We ran GGA-PBE on Cs2MgGe3Se8 [P212121] and found that its formation enthalpy is -0.73 eV per atom.
We ran r²SCAN on ZrPd6Au [P4/mmm] and found that its formation enthalpy is -0.50 eV per atom.
When Ti4ZrFe5 [P4/mmm] (under 6 GPa) is calculated with WC, the DOS within ~0.2 eV of E_F is 0.415 states/eV per atom.
We ran r2SCAN+rVV10 on TiNb2Se6 [P-3m1] and found that its elastic shear modulus is 27 GPa and its Young modulus is 66 GPa.
We ran r²SCAN on SrCa3Au [Pm-3m] and found that its NN Ca–Au separation is 2.93 Å and its NN Sr–Ca separation is 4.14 Å.
When MoCd4 [Im-3m] (at the lattice parameters of MoIn4) is calculated with GGA-PBEsol (remark: without LO-TO splitting), the maximum zone-center phonon frequency (no LO-TO splitting) is 240 cm-1.
When the Al_{Ti} defect in lithium hexatitanate [C2/m] (Wyckoff site 4i, x = 0.23, y = 0, z = 0.77) is calculated with r2SCAN with HSE06 band edges (remark: further charges may be stable), the zero-phonon energy for electron capture at a centre of charge 0 is 3.44 eV, the Franck–Condon relaxation energy on electron trapping by the 0 charge state is 1.44 eV, the ⟨ħω⟩ (e⁻ capture, initial q = 0) is 60 meV, the lower-bound Huang-Rhys factor for capture of an electron by the defect with charge 0 is 23.9, the classical CC-diagram barrier to nonradiative electron trapping by a defect of charge 0 is 0.69 eV and the peak emission energy E_em for electron capture at charge 0 (if radiative) is 2.00 eV.
When As vacancy in In3AsSe3 [Cm] (in the growth that favours it most) is calculated with r2SCAN+rVV10 with HSE06 band edges (remark: further charges may be stable), the formation energy with the Fermi level at midgap is 1.80 eV.
We ran r2SCAN+rVV10 shifted to the HSE06 gap on C8H18Cu2I2N2 [P21/c] and found that its refractive index along the b axis at 589 nm is 1.78, its RI at 589 nm (10° from the c axis) is 1.78 and its index of refraction at 589 nm along a principal axis tilted 12° from a is 1.82.
When CaCo2GeO6 [C2/m] is calculated with r²SCAN, the elastic shear modulus is 76 GPa and the Young modulus is 190 GPa.
When Zn5S3Te2 [C2] is calculated with HSE, the min. optical phonon freq. at Γ (imag. as negative) is 75.18 cm-1.
When Mn5Si [P4/mmm] is calculated with r²SCAN, the ρλ along the worst axis is 24.6 ×10⁻¹⁶ Ω m².
We ran r2SCAN+U on brownmillerite Sr2Mn2O5 [Ima2] and found that its net magnetization is 0.39 T.
When RbSbClF3 [P-1] is calculated with r²SCAN, the Rb-site V_zz is -2.14 ×10²¹ V/m², the (V_xx − V_yy)/V_zz at the Rb site is 0.07, the magnitude of C_Q(Rb) is 6.91 MHz, the highest nuclear quadrupole resonance frequency of rubidium is 3.46 MHz, the Sb-site V_zz is -31.8 ×10²¹ V/m² and the (V_xx − V_yy)/V_zz at the Sb site is 0.25.
When TaWSi [Ima2] is calculated with PET-MAD-S 1.6 (machine-learned potential), the formation enthalpy is -0.39 eV per atom.
We ran r²SCAN on samarium hydroxide sulfate [P21/c] and found that its stiffness coefficient c11 is 160 GPa, its stiffness coefficient c12 is 48.9 GPa, its stiffness coefficient c13 is 86.7 GPa, its stiffness coefficient c22 is 174 GPa, its stiffness coefficient c23 is 70.3 GPa and its stiffness coefficient c33 is 107 GPa.
We ran r²SCAN on DyZnAl [P63/mmc] and found that its magnitude of C_Q(Al) is 8.06 MHz and its highest nuclear quadrupole resonance frequency of aluminum is 2.42 MHz.
We ran r²SCAN on BaGeSi [P213] and found that its electron effective mass is 0.75 mₑ.
When Y3Cu2Sn4 [C2/m] is calculated with r²SCAN, the formation enthalpy is -0.57 eV per atom.
When the Y_{Ti} defect in anatase titanium dioxide is calculated with HSE (remark: the host may rearrange around Y_Ti(+1)), the spin magnetic moment in the +1 charge state is 2 Bohr magnetons.
We ran HSE on hafnium silicate [I41/amd] (uniaxially strained by -1% along [001]) and found that its average transverse strain is 0.303 %.
We ran r²SCAN on Ba2Zn4In3Sn [P-4m2] and found that its In 5p PDOS per atom integrated over occupied states is 3.1, its In 5p-band center vs. E_F (occupied states) is -2.12 eV, its Sn 5s PDOS per atom integrated over occupied states is 1.6, its Sn 5s-band center vs. E_F (occupied states) is -7.13 eV, its Sn 5p PDOS per atom integrated over occupied states is 3.4 and its Sn 5p-band center vs. E_F (occupied states) is -2.60 eV.
When NaLi2BO3 [P21/c] is calculated with HSE, the calculated electronic band gap is 5.90 eV.
When Ge2SbS3(001) surface [P21/m] (Ge termination above S and, on the other side, S termination above Sb) is calculated with r2SCAN+rVV10, the average surface energy is 0.24 J/m² and the average tensile surface stress (τ_11 + τ_22)/2 is 0.1 N/m.